DFT results

r2SCAN+rVV10+SOC predicts that CaGa3Al (I4mm) has a unit cell volume (10 atoms) of 199.6 Å³.

GGA-PBEsol predicts that ordered Ge0.5Si0.5O2 (I-4m2) has a unit cell volume of 115.0 Å³ and a number of atoms in the cell of 12.

SOGGA gives YRh2Zn3 (P6/mmm) a unit cell volume (6 atoms) of 96.44 Å³ and a volume per atom of 16.07 Å³.

r²SCAN gives BaSrZrTiO6 (Pmmm) a unit cell volume of 134.7 Å³ and a number of formula units Z of 1.

rVV10 predicts that CO2-I has a unit cell volume of 166.9 Å³, a number of atoms in the cell of 12 and a volume per atom of 13.91 Å³.

PET-OMat-S (machine-learned potential) predicts that WNi2 (I4/mmm) has a unit cell volume (Z = 2) of 74.92 Å³.

GGA-PBEsol gives Ag2HfWO6 (R3) a unit cell volume (hexagonal axes, Z = 3) of 399.1 Å³.

r²SCAN predicts that CsAu2Zn (R-3m) has a unit cell volume (hexagonal axes, Z = 3) of 355.8 Å³.

SevenNet-l3i5 (machine-learned potential) gives ordered Mg3Si0.5Ge1.5 (Immm) a unit cell volume (40 atoms) of 797.1 Å³ and a volume per atom of 19.93 Å³.

rev-vdW-DF2 predicts that ordered InSe0.5S0.5 (Pnma) has a unit cell volume of 456.2 Å³ and a number of atoms in the cell of 16.

PET-MAD-S 1.6+D3(BJ) (machine-learned potential) gives ordered Ba0.5Sr0.5S0.5Te0.5 (R3m) a unit cell volume (hexagonal axes) of 412.3 Å³ and a number of atoms in the cell of 12.

PET-OMat-S (machine-learned potential) gives GaGeP (P3m1) a unit cell volume (Z = 2) of 131.4 Å³ and a volume per atom of 21.90 Å³.

r²SCAN predicts that SrMgGa2 (R3m) has a unit cell volume (hexagonal axes, 12 atoms) of 313.3 Å³ and a volume per atom of 26.11 Å³.

DFT-LDA gives AlGa3N2P2 (P3m1) a unit cell volume of 122.7 Å³, a number of formula units Z of 1 and a volume per atom of 15.33 Å³.

r2SCAN+rVV10 gives CaSn4Se5 (R-3m) a unit cell volume (hexagonal axes, 30 atoms) of 807.3 Å³ and a volume per atom of 26.91 Å³.

revPBE predicts that Hf3SnO8 (I-42m) has a unit cell volume (24 atoms) of 281.7 Å³ and a volume per atom of 11.74 Å³.

rVV10 gives cubic GaMo4S8 a unit cell volume (Z = 4) of 964.6 Å³.

r2SCAN+U gives UOCl (P4/nmm) a unit cell volume (Z = 2) of 113.2 Å³.

r²SCAN gives Tl2BaO2 (R-3m) a unit cell volume (hexagonal axes, Z = 3) of 346.2 Å³.

HSE predicts that BaRuZnGe2 (I-4m2) has a unit cell volume (10 atoms) of 216.5 Å³.

GGA-PBEsol gives FeCo3Rh4Si4 (Pm) a unit cell volume of 140.8 Å³ and a number of formula units Z of 1.

HSE gives Zn2AlSbSe2 (Imm2) a unit cell volume (12 atoms) of 302.4 Å³.

WC gives NbGe3 (I4/mmm) a unit cell volume (Z = 2) of 135.3 Å³.

r²SCAN gives β-NaFeO2-type CdGeN2 a unit cell volume of 209.9 Å³ and a number of formula units Z of 4.